Calculations on Cs5Cd2Tl11 (Amm2, orthorhombic) with r2SCAN yield a D(E_F) of 0.25 per eV per atom.
With r2SCAN, we obtain for Ta6RhSb (Pm-3, cubic) an unscreened plasma energy of the conduction electrons of 2.72 eV, a position of the lowest plasmon resonance of 21.44 eV, a plasmonic figure of merit −ε′/ε″ at 633 nm of 0.15, a fraction of incident sunlight absorbed by an opaque specimen of 38 %, a T_lum (film thickness 10 nm) of 14 % and an average interband contribution to Im(ε) in the 800–2500 nm range of 45.
Calculations on HfTiCoIn (P4mm, tetragonal) with PBEsol yield a local orbital moment on the most magnetic species of 0.024 Bohr magnetons.
With r2SCAN+rVV10, we obtain for Hg3SbI3 (Pm) an E above hull of 39 meV atom⁻¹, an atomization energy per atom of 1.57 eV per atom, a density of 7.00 g/cc and a formation energy per atom including spin-orbit coupling of -0.225 eV per atom.
Calculations on NbPdPt (Pmmm) with r2SCAN yield a reflectivity (450 nm) of 54 %, a reflectivity (550 nm) of 53 %, a reflectivity (633 nm) of 55 % and a reflectivity (650 nm) of 56 %.
Calculations on substitutional Te on the Si site at the C54-TiSi2(010)/Si(001) interface (1.35×10¹⁴ per cm²) with HSE06 (remark: a nearly equal site gives another shift; the contact is strongly strained; an idealized interface; the same calculation in r2SCAN failed its lab check) yield an E(impurity at interface) − E(impurity in bulk Si) of -2.26 eV, a difference in dopant formation energy, interface minus bulk C54-TiSi2 of -0.70 eV and an energy cost of moving the dopant from bulk silicon into bulk C54-phase TiSi2 of -1.56 eV.
Calculations on SnSe2 (R-3m) with LDA (remark: doubtful: it includes the strain energy of another functional's geometry) yield a ΔH_f of -0.31 eV per atom. Experimentally, SnSe2 (P-3m1) has a formation enthalpy of -124.7 kJ/mol (298 K).
Calculations on CaZnIrO5 (C2/c, monoclinic) with r2SCAN yield a max. atomic-sphere spin moment m_s of 1.03 Bohr magnetons and an energy by which the best altermagnetic configuration is favored over the best non-altermagnetic one of -26 meV per magnetic atom.
Calculations on Hg2(H4TeO6)(H6TeO6)·2H2O (P-1, triclinic) with r2SCAN+rVV10 shifted to the HSE06 gap yield a long-wavelength limit of the optical refractive index n_∞ of 1.76, a high-frequency relative permittivity of 3.09, a refractive index at 589 nm of 1.79, a long-wavelength Δn of 0.158, a Δn(589 nm) of 0.187 and a ν_d of 28.
With r2SCAN+SOC, we obtain for Ti2FeRh9 (P4/mmm) a magnetocrystalline anisotropy energy per unit volume of -0.34 MJ/m³, a magnetic anisotropy ΔE of -0.36 meV per magnetic atom and a spin magnetization of 0.23 T.
With r2SCAN, we obtain for Ta3FeB7 (Cmcm, orthorhombic) a 5d-projected electron count per Ta site in the occupied bands of 3.9, a DOS-weighted average of E − E_F over occupied Ta 5d states of -4.68 eV, a 3d-projected electron count per Fe site in the occupied bands of 6.9, a DOS-weighted average of E − E_F over occupied Fe 3d states of -2.71 eV, a 2p-projected electron count per B site in the occupied bands of 2.6 and a DOS-weighted average of E − E_F over occupied B 2p states of -6.50 eV.
Calculations on a Mg2In12Sn10PTe23(101) slab (Imm2, orthorhombic) with r2SCAN yield a surface energy per unit area of 0.26 J m-2.
Calculations on a Ga substitutional on In (site 2 of 2) in AuAg15In4 (P4/mmm, tetragonal) (1 in 8) with PBEsol yield a substitutional energy of 0.18 eV.
With HSE06+SOC, we obtain for the AlP/AlGaAs (50% Al) heterojunction (substrate: GaAs(001)) a CBM of the second layer relative to the first layer of 0.708 eV, a VBM of the first layer relative to the second layer of -0.638 eV, a calculated energy gap of the first layer of 1.89 eV and a calculated energy gap of the second layer of 1.96 eV.
Calculations on ScZrAu2 (Pm, monoclinic) with r2SCAN yield a spectral width of the hyperbolic regime of 0.00 eV and an average interband contribution to Im(ε) in the 800–2500 nm range of 39.
Calculations on TlCu3Te3 (R-3, rhombohedral) with r2SCAN+rVV10 yield an absorptive part of the interband relative permittivity at 3 eV of 8.6 and an absorptive part of the interband relative permittivity at 5 eV of 9.2.